Simulation summary

| compound | symmetry | theory | result |
|---|---|---|---|
| Co$_{6}$AlSi | P4/mmm | DFT (r2SCAN) | unscreened intraband plasma energy 6.01 eV; smallest principal Drude plasma energy ħω_p 5.79 eV; position of the lowest plasmon resonance 18.42 eV; LSPR quality factor −ε′/ε″ (λ = 633 nm) 0.22; total solar absorptance of an opaque surface 38 %; visible transmittance T$_{vis}$ at a film thickness of 10 nm 23 % |
| LaPt$_{2}$SbAs | P4/nmm | DFT (r2SCAN) | unscreened intraband plasma energy 3.85 eV; smallest principal Drude plasma energy ħω_p 2.51 eV; position of the lowest plasmon resonance 13.18 eV; total solar absorptance of an opaque surface 46 %; visible transmittance T$_{vis}$ at a film thickness of 10 nm 27 %; spectral width of the indefinite-permittivity range 0.00 eV |
| ZrPt$_{2}$Cu | P4/mmm | DFT (r2SCAN) | unscreened intraband plasma energy 4.96 eV; smallest principal Drude plasma energy ħω_p 3.72 eV; position of the lowest plasmon resonance 12.13 eV; total solar absorptance of an opaque surface 48 %; visible transmittance T$_{vis}$ at a film thickness of 10 nm 16 %; spectral width of the indefinite-permittivity range 0.05 eV |
| ZrTiCu$_{2}$ | P4/mmm | DFT (r2SCAN) | unscreened intraband plasma energy 3.97 eV; smallest principal Drude plasma energy ħω_p 3.03 eV; position of the lowest plasmon resonance 14.61 eV; LSPR quality factor −ε′/ε″ (λ = 633 nm) 0.13; total solar absorptance of an opaque surface 42 %; visible transmittance T$_{vis}$ at a film thickness of 10 nm 31 % |
| TiNb3C4 | Cmmm | DFT (r2SCAN) | unscreened intraband plasma energy 6.43 eV; smallest principal Drude plasma energy ħω_p 6.37 eV; position of the lowest plasmon resonance 23.44 eV; total solar absorptance of an opaque surface 43 %; visible transmittance T$_{vis}$ at a film thickness of 10 nm 42 %; spectral width of the indefinite-permittivity range 0.00 eV |
| Hf$_{2}$ZrAuN | P4/mmm | DFT (r2SCAN) | unscreened intraband plasma energy 3.96 eV; smallest principal Drude plasma energy ħω_p 3.83 eV; position of the lowest plasmon resonance 3.88 eV; transparency bandwidth above the plasmon resonance 0.00 eV; total solar absorptance of an opaque surface 49 %; visible transmittance T$_{vis}$ at a film thickness of 10 nm 19 % |
| LaMg$_{4}$Cu$_{2}$ | P4$_{2}$/mnm | DFT (r2SCAN) | unscreened intraband plasma energy 3.69 eV; smallest principal Drude plasma energy ħω_p 3.25 eV; position of the lowest plasmon resonance 11.32 eV; LSPR quality factor −ε′/ε″ (λ = 633 nm) 0.66; total solar absorptance of an opaque surface 29 %; visible transmittance T$_{vis}$ at a film thickness of 10 nm 24 % |
| Sc$_{2}$HfSe$_{4}$ | Cmmm | DFT (r2SCAN) | unscreened intraband plasma energy 4.05 eV; smallest principal Drude plasma energy ħω_p 3.64 eV; position of the lowest plasmon resonance 10.96 eV; total solar absorptance of an opaque surface 61 %; visible transmittance T$_{vis}$ at a film thickness of 10 nm 75 %; spectral width of the indefinite-permittivity range 0.00 eV |
| Sc$_{3}$MgNi$_{8}$ | R3m | DFT (r2SCAN) | unscreened intraband plasma energy 3.17 eV; position of the lowest plasmon resonance 9.90 eV; LSPR quality factor −ε′/ε″ (λ = 633 nm) 0.59; total solar absorptance of an opaque surface 35 %; visible transmittance T$_{vis}$ at a film thickness of 10 nm 26 %; spectral width of the indefinite-permittivity range 0.00 eV |
| Cu$_{2}$Si | P-62m | DFT (r2SCAN) | unscreened intraband plasma energy 5.06 eV; smallest principal Drude plasma energy ħω_p 4.91 eV; LSPR quality factor −ε′/ε″ (λ = 633 nm) 0.18; total solar absorptance of an opaque surface 32 %; visible transmittance T$_{vis}$ at a film thickness of 10 nm 19 %; average interband ε₂ between 800 and 2500 nm 56 |
| Sc$_{3}$O$_{2}$S$_{2}$ | C2/m | DFT (r2SCAN) | unscreened intraband plasma energy 2.53 eV; smallest principal Drude plasma energy ħω_p 1.48 eV; position of the lowest plasmon resonance 1.76 eV; transparency bandwidth above the plasmon resonance 1.98 eV; total solar absorptance of an opaque surface 74 %; visible transmittance T$_{vis}$ at a film thickness of 10 nm 87 % |
| PrPt$_{2}$B$_{2}$C | I4/mmm | DFT (r2SCAN) | unscreened intraband plasma energy 5.21 eV; smallest principal Drude plasma energy ħω_p 5.02 eV; position of the lowest plasmon resonance 12.62 eV; total solar absorptance of an opaque surface 50 %; visible transmittance T$_{vis}$ at a film thickness of 10 nm 35 %; spectral width of the indefinite-permittivity range 0.00 eV |
| Sr2Ru2Ge2N | C2/m | DFT (r2SCAN) | unscreened intraband plasma energy 3.32 eV; smallest principal Drude plasma energy ħω_p 1.93 eV; position of the lowest plasmon resonance 13.92 eV; total solar absorptance of an opaque surface 51 %; visible transmittance T$_{vis}$ at a film thickness of 10 nm 33 %; spectral width of the indefinite-permittivity range 0.00 eV |
| Y$_{6}$Mg$_{23}$Sn | Fm-3m | DFT (r2SCAN) | unscreened intraband plasma energy 2.56 eV; position of the lowest plasmon resonance 11.35 eV; LSPR quality factor −ε′/ε″ (λ = 633 nm) 0.33; total solar absorptance of an opaque surface 31 %; visible transmittance T$_{vis}$ at a film thickness of 10 nm 22 %; average interband ε₂ between 800 and 2500 nm 56 |
| SrRuGe$_{3}$ | I4mm | DFT (r2SCAN) | unscreened intraband plasma energy 3.99 eV; smallest principal Drude plasma energy ħω_p 3.79 eV; position of the lowest plasmon resonance 15.52 eV; LSPR quality factor −ε′/ε″ (λ = 633 nm) 0.43; total solar absorptance of an opaque surface 40 %; visible transmittance T$_{vis}$ at a film thickness of 10 nm 31 % |
| Y$_{2}$ScCu$_{6}$ | P6/mmm | DFT (r2SCAN) | unscreened intraband plasma energy 5.35 eV; smallest principal Drude plasma energy ħω_p 4.49 eV; position of the lowest plasmon resonance 12.48 eV; LSPR quality factor −ε′/ε″ (λ = 633 nm) 1.5; total solar absorptance of an opaque surface 30 %; visible transmittance T$_{vis}$ at a film thickness of 10 nm 48 % |